[MACE-MPA-0+D3(BJ) (machine-learned potential)] ScTaO4 (space group P2/m), atomically thin sheet, 1-layer-thick film: energy of cleavage = 0.5 J/m2
[r2SCAN+D3(BJ)] ScInS3 (space group Cmc21), atomically thin sheet, 2-layer: energy of cleavage = 0.3 J/m2
[SevenNet-0+D3(BJ) (machine-learned potential)] In7GaSe5S3 (space group Pm), atomically thin sheet, 2-layer: energy of cleavage = 0.3 J/m2
[r2SCAN+rVV10] FeMoO4Cl (space group P4/nmm), atomically thin sheet, 1-layer-thick film (remark: not the ground state): energy of cleavage = 0.5 J/m2